Calculated properties

Within r²SCAN, La2PdPt4Ge3 (P-4m2, No. 115) is found to have a mean Bader basin volume (La) of 20.8 Å³, a mean Bader basin volume (Pd) of 17.8 Å³, a mean Bader basin volume (Pt) of 22.5 Å³ and a mean Bader basin volume (Ge) of 15.5 Å³.